{"compound": "alpha-Al2O3", "space_group": "No. 167", "system": "Al-site C", "method": "HSE06", "remark": "the host may rearrange around C_Al(-3)", "metastable (-2/-3) charge transition level above the VBM [eV]": 5.96, "metastable (-2/-3) charge transition level below the CBM [eV]": 2.15}
{"compound": "tetragonal LaCo12 intermetallic", "space_group": "No. 139", "method": "r2SCAN", "crystal density [g/cm3]": 8.660, "mean nearest-neighbour distance [Å]": 2.387, "unit cell dimension a [Å]": 8.382, "c [Å]": 4.618, "mean radius of the first coordination shell around the cobalt site [Å]": 2.532}
{"compound": "tetragonal Sc3NbRu4 intermetallic", "space_group": "No. 139", "method": "r2SCAN", "main component Vzz of the EFG tensor at Nb [×10²¹ V/m²]": -0.60, "ηQ(Nb)": 0.00, "magnitude of CQ(Nb) [MHz]": 4.62, "highest nuclear quadrupole resonance frequency of niobium [MHz]": 0.770}
{"compound": "C14H10Cl4FeO2S7", "space_group": "P-1", "method": "r2SCAN+rVV10", "maximum spin magnetic moment on a single atom [Bohr magnetons]": 3.874}
{"compound": "orthorhombic Ag2SiSeTe2", "space_group": "No. 36", "method": "PBEsol", "bulk modulus B [GPa]": 51}
{"compound": "BaAu3In4", "space_group": "P4/mmm", "method": "r2SCAN", "main component Vzz of the EFG tensor at Ba [×10²¹ V/m²]": 8.17, "ηQ(Ba)": 0.00, "magnitude of CQ(Ba) [MHz]": 46.6, "highest nuclear quadrupole resonance frequency of barium [MHz]": 23.3, "main component Vzz of the EFG tensor at In [×10²¹ V/m²]": 3.77, "ηQ(In)": 0.90}
{"compound": "MoSbO5", "space_group": "P21/c", "method": "r2SCAN+U", "elastic stiffness constant C44 [GPa]": 51.4, "elastic stiffness constant C55 [GPa]": 84.8, "elastic stiffness constant C66 [GPa]": 85.6, "elastic stiffness constant C15 [GPa]": -0.9, "elastic stiffness constant C25 [GPa]": 22.0, "elastic stiffness constant C35 [GPa]": -34.0}
{"compound": "trigonal SiO2", "space_group": "No. 154", "system": "interstitial Cr (Cr_i) diffusion, α-quartz, q = +2, unpaired electrons: 4", "method": "HSE06", "migration barrier along [0 0 1] [eV]": 0.44}
{"compound": "Mg4PdIn2", "space_group": "Cmmm", "method": "r2SCAN", "wavelength of the reflectance dip [nm]": 620, "minimum reflectance of the dip [%]": 65}
{"compound": "YCr2Mo5O12", "space_group": "R3", "method": "r2SCAN+U", "bulk modulus B [GPa]": 194}
{"compound": "orthorhombic tantalum iron phosphide TaFeP", "space_group": "No. 62", "system": "free holes", "method": "r2SCAN+SOC", "remark": "The undoped crystal's own electrons and holes change the coefficient by 10 μV/K or more up to 10²¹ per cm³ at 300 K, up to 10²¹ at 600 K and up to 10²¹ at 900 K, and the second set's often at heavier doping and lower temperature too. Those values, of which some even have their sign reversed, hang on the overlap, and on giving electrons and holes the same relaxation time. r2SCAN can close a real gap. HSE06 gives these bands no gap", "Seebeck coefficient (1e+18 cm⁻³ doping, 600 K) [uV/K]": -6, "Seebeck coefficient (1e+19 cm⁻³ doping, 600 K) [uV/K]": -6, "Seebeck coefficient (1e+20 cm⁻³ doping, 600 K) [uV/K]": -5, "Seebeck coefficient (1e+21 cm⁻³ doping, 600 K) [uV/K]": -3}
{"compound": "trigonal Sm2O2(CN2)", "space_group": "No. 164", "system": "Sm self-interstitial", "method": "r2SCAN with HSE06 band edges", "remark": "further charges may be stable", "emission FWHM at 300 K for hole capture in charge state +2 [eV]": 0.66}
{"compound": "HfTiV2Ge2", "space_group": "I4mm", "system": "Nb substituting for Ti, 1 in 5", "method": "HSE06", "density of electronic states g(E) within roughly 0.4 eV on either side of the Fermi level [states/eV per atom]": 0.375}
{"compound": "I-42d MgGeP2(100) on Pn-3m Cu2O(111)", "method": "r2SCAN+rVV10 with HSE06 band edges", "valence band offset ΔEv (positive if lower in Cu2O) [eV]": 0.113, "conduction band offset ΔEc (positive if lower in Cu2O) [eV]": 0.246}
{"compound": "wadeite-type K2TiSi3O9", "system": "(10-10) facet, slab: large", "method": "the study of adsorption in HSE06+D4 (starting from r2SCAN's structures)", "ΔE_ads(OH) at the HSE06-D4 level [eV]": 1.50}
{"compound": "TaTe4I", "space_group": "P-1", "system": "Te vacancy, site 2i at 0.12 0.33 0.67, in equilibrium with the phases into which the crystal would decompose", "method": "r2SCAN+rVV10 with HSE06 band edges", "remark": "further charges may be stable", "defect formation energy at mid-gap [eV]": 0.74}